Simulation summary

Q: What does r2SCAN+U give for rhombohedral AgNiF6 (silver nickel fluoride) (R-3)?
A: The CBM effective mass is 2.50 m0.

Q: What does r2SCAN+U give for Li2MnB5O10 (P21/c)?
A: The mean atomic volume is 10.1 Å³ per atom.

Q: What does r²SCAN give for ZrCoPt2 (I4/mmm)?
A: The saturation magnetization is 0.33 T and the DOS spin polarization at EF is -10 %.

Task: estimate the r²SCAN result for monoclinic Ca-Mg-Zn compound Ca3Mg3Zn (P21/m).
Answer: mean atomic volume 28.8 Å³ per atom

Q: What does r2SCAN+U give for NiSbAsO6 (P-31c) (at 600 K)?
A: The third-order force as a percentage of the second-order force for classical thermal displacements is 16, the percent 4-phonon contribution to τ⁻¹ of heat-carrying phonons is 8 and the percent of lattice heat conduction due to interband phonon tunneling is 7.

Task: estimate the r²SCAN result for the (100) surface of MnRuO4 (I41md) (ending in O over MnRuO2).
Answer: sphere-integrated magnetic moment of the topmost ruthenium atoms 1.10 Bohr magnetons

Q: What does r²SCAN give for orthorhombic Y3Zn3Ge (yttrium zinc germanide) (Imm2)?
A: The elastic constant C44 is 50.2 GPa, the elastic constant C55 is 42.1 GPa and the elastic constant C66 is 59.1 GPa.

Q: What does r²SCAN give for tetragonal Ba-Mg-In compound Ba4Mg3In (P4/mmm)?
A: The absorption cross section per unit volume of a small sphere in water from 400 to 700 nm is 30 μm²/μm³ and the absorption cross section per unit volume of a small sphere in water from 700 to 1350 nm is 9.5 μm²/μm³.

Task: estimate the r²SCAN result for the (011) surface of orthorhombic TiRu7O16 (titanium ruthenium oxide) (Immm) (Ru termination above O and TiO2).
Answer: E_vac − EF 5.33 eV

Q: What does r²SCAN give for tetragonal Ca-In-Bi compound Ca2In8Bi (P4/mmm)?
A: The average Bader volume per Ca atom is 14.5 Å^3, the average Bader volume per In atom is 29.7 Å^3 and the average Bader volume per Bi atom is 37.8 Å^3.

Q: What does r2SCAN+rVV10 give for rhombohedral As8 Ba3 Ca1 Ce3 Th1 (R-3m)?
A: The mean atomic volume is 29.9 Å³ per atom.

Q: What does r2SCAN+rVV10 give for rhombohedral Pd2HfS6 (palladium hafnium sulfide) (R-3m)?
A: The density is 5.40 g/cm^3, the ΔE vs. competing phases is 83 meV per atom and the atomization energy per atom is 4.54 eV per atom.

Q: What does r²SCAN give for KRbTl2O2 (Cm) (-2.4% biaxial strain in the (010) plane)?
A: The lowest ω_opt(Γ) (< 0 if imaginary) is 53.56 cm-1, the mean high-frequency relative permittivity is 4.632 and the directionally averaged long-wavelength refractive index is 2.152.

Task: estimate the r2SCAN+rVV10 result for Li2Pb2S3 (C2/m).
Answer: E_f -1.05 eV per atom

Q: What does r2SCAN+rVV10 give for monoclinic Cu3Cr2F17 (copper chromium fluoride) (C2/m)?
A: The magnetic moment is 0.00 μB/atom.

Q: What does optB88-vdW give for BaPbSnO4 (Cmcm)?
A: The calculated energy band gap is 2.81 eV.

Task: estimate the SCAN+rVV10 result for TaSeS (P3m1) (3 + 3 superlattice).
Answer: density of states N(E) averaged over approximately EF ± 0.4 eV 0.620 states/eV per atom

Q: What does r²SCAN give for monoclinic K2Na3AuO4 (potassium sodium gold oxide) (C2/m)?
A: The E_hull is 4 meV per atom, the atomization energy per atom is 3.20 eV per atom, the density is 4.10 g/cm^3 and the heat of formation with spin-orbit effects included is -1.241 eV per atom.

Task: estimate the HSE06 result for Cu4Ti7S16 (R3m).
Answer: calculated energy band gap 0.40 eV

Task: estimate the r²SCAN result for Cd3Zn2Te5 (R3m) (remark: without LO-TO splitting).
Answer: maximum zone-center phonon frequency (no LO-TO splitting) 185 cm-1

Task: estimate the HSE06 with spin–orbit coupling result for the In0.25Al0.25Ga0.5P/Al0.6875Ga0.3125As0.4375P0.5625 heterojunction, strained to GaAs0.5P0.5 (001).
Answer: CBO (second layer relative to the first layer) -0.150 eV, VBO (first layer relative to the second layer) 0.00845 eV, calculated bandgap of the first layer 2.19 eV and calculated bandgap of the second layer 2.05 eV

Task: estimate the r²SCAN result for CaNiSi2 (Cmcm).
Answer: B0 102 GPa

Task: estimate the WC result for trigonal Tl-Bi compound Tl4Bi (P-3m1).
Answer: density of states N(E) averaged over approximately EF ± 0.2 eV 0.485 states/eV per atom

Q: What does r²SCAN give for Pu2Rh3As (R-3m)?
A: The Pu-projected spin moment magnitude from a calculation with spin-orbit coupling is 4.31 Bohr magnetons.